Computed values

compound & symmetry & functional & result \\
\hline
Zr$_{6}$InSi & P$\bar{6}$m2 & PET-OMAD-S (machine-learned potential) & volume of the unit cell (Z = 1) 163.7 Å³ \\
BeP2N4 & Fd-3m & HSE & unit cell volume 417.8 Å³; number of atoms in the cell 56 \\